Calculated properties

Task: estimate the LDA result for Mn2CoGe in F-43m, no. 216.
Answer: electronic density of states near the Fermi level (within about 0.2 eV) 0.874 states/eV per atom, average electron speed at the Fermi level 1.267 10⁵ m/s, spin polarization near the Fermi level 89.23 % and maximum site-projected spin moment 2.420 μB

Q: What does DD-RSH-CAM give for an oxygen monovacancy (V_O) in ordered Ba0.5Sr0.5O in R-3m, no. 166 (remark: further charges may be stable)?
A: The (+2/+1) thermodynamic transition level above the valence band edge is 3.44 eV, the (+2/+1) thermodynamic transition level below the conduction band edge is 1.94 eV, the (+1/0) thermodynamic transition level above the valence band edge is 4.88 eV and the (+1/0) thermodynamic transition level below the conduction band edge is 0.50 eV.

Q: What does DD-RSH-CAM give for interstitial Mo in zinc-blende CdS in F-43m (remark: further charges may be stable)?
A: The (+2/+1) thermodynamic transition level above the valence band edge is 1.77 eV and the (+2/+1) thermodynamic transition level below the conduction band edge is 0.91 eV.

Q: What does HSE06 give for the (110) surface of ZnBeGe2N4 in I-4 (ending in N over BeGe, from the bulk band edges)?
A: The E_vac − E_CBM is 3.32 eV.

Q: What does r²SCAN+SOC give for electrons in SrTa2O6 in C2/m?
A: The (S²σ/τ)_max at T = 300 K is 15 ×10¹⁰ W/(m K² s), the (S²σ/τ)_max at T = 600 K is 34 ×10¹⁰ W/(m K² s) and the (S²σ/τ)_max at T = 900 K is 41 ×10¹⁰ W/(m K² s).

Task: estimate the r²SCAN result for Sr2Fe3O3Se2 in Pbam, no. 55 (600 K).
Answer: a-axis lattice thermal conductivity 1.2 W/(m K), κ_lat (b axis) 0.78 W/(m K) and κL along c 1.9 W/(m K)

Q: What does LDA give for Bi substituting for As in ScAsS3 in Pnma (1 in 8)?
A: The calculated largest gap near EF is 0.570 eV and the calculated ε(lowest unoccupied) − ε(highest occupied) is 0.570 eV.

Q: What does PBEsol+D3 give for Te2Se in Pnnm?
A: The calculated E_gap is 0.27 eV.